Compound & Space group & Case & Theory & Median phonon mean free path for heat conduction [nm] & Median heat-carrier speed [km/s] & Median lifetime of the phonons responsible for heat conduction [ps] \\
\hline
HoPS & Pnma & at 600 K & DFT (r2SCAN) & 14 & 2.4 & 5.9 \\
TaVO4 & I41md & at 300 K & r2SCAN+U & 61 & 3.2 & 14 \\
germanium monosulfide & P3m1, No. 156 & temperature: 600 K & r2SCAN+rVV10 & 13 & 2.4 & 4.5 \\
CoGaCrO$_4$ & P4$_1$22, No. 91 & temperature: 300 K & r2SCAN+U & 200 & 4.0 & 38 \\
ScGaTeO$_6$ & P$\bar{3}$1c, No. 163 & temperature: 600 K & DFT (r2SCAN) & 21 & 3.7 & 5.3 \\
Ni$_3$O$_4$ & Cmmm, No. 65 & temperature: 600 K & r2SCAN+U & 21 & 3.8 & 5.2 \\
Ba$_3$BPS$_7$ & Pnma, No. 62 & temperature: 300 K & r2SCAN+rVV10 & 14 & 2.0 & 6.5 \\
BaAlSiH & P3m1, No. 156 & temperature: 300 K & DFT (r2SCAN) & 130 & 2.9 & 43 \\
ScWN3 & P21/m & at 300 K & DFT (r2SCAN) & 88 & 3.1 & 24 \\
RBBF & R32, No. 155 & temperature: 300 K & DFT (r2SCAN) & 4.7 & 3.6 & 1.2 \\
CoCrSe2 & Pmm2 & at 300 K & r2SCAN+rVV10 & 67 & 2.1 & 29 \\
potassium magnesium hydride & Pm$\bar{3}$m, No. 221 & temperature: 300 K & DFT (r2SCAN) & 74 & 4.0 & 14 \\
La$_4$Co$_3$MnO$_{12}$ & P$\bar{1}$, No. 2 & temperature: 300 K & r2SCAN+U & 23 & 2.8 & 8.1 \\
CaGa$_2$Te$_4$ & Cccm, No. 66 & temperature: 600 K & r2SCAN+rVV10 & 11 & 1.8 & 5.4 \\
Pr$_3$WO$_6$(BO$_3$) & P6$_3$, No. 173 & temperature: 600 K & DFT (r2SCAN) & 14 & 2.7 & 4.2 \\
Gd6WO12 & R-3 & at 300 K & DFT (r2SCAN) & 46 & 2.7 & 14 \\
alpha-LiGaO2 & R-3m & at 300 K & DFT (r2SCAN) & 19 & 4.6 & 3.9 \\
CsFe(SO$_4$)$_2$ & P$\bar{3}$, No. 147 & temperature: 300 K & r2SCAN+U & 5.7 & 2.4 & 3.0 \\
Ho$_2$SiO$_4$Se & Pbcm, No. 57 & temperature: 600 K & DFT (r2SCAN) & 6.8 & 2.2 & 3.3 \\
pyrite-type CdSe2 & Pa-3 & at 300 K & r2SCAN+rVV10 & 26 & 1.8 & 14 \\
Cu$_2$HgSnSe$_2$S$_2$ & C2, No. 5 & temperature: 300 K & DFT (r2SCAN) & 74 & 1.9 & 42 \\
BaGeSiS4 & P21/m & at 600 K & r2SCAN+rVV10 & 15 & 2.2 & 5.6 \\
SrHg$_2$O$_2$Cl$_2$ & P2$_1$/c, No. 14 & temperature: 600 K & DFT (r2SCAN) & 11 & 1.5 & 6.8 \\
ScCrTeO$_6$ & P$\bar{3}$1c, No. 163 & temperature: 300 K & r2SCAN+U & 61 & 3.7 & 13 \\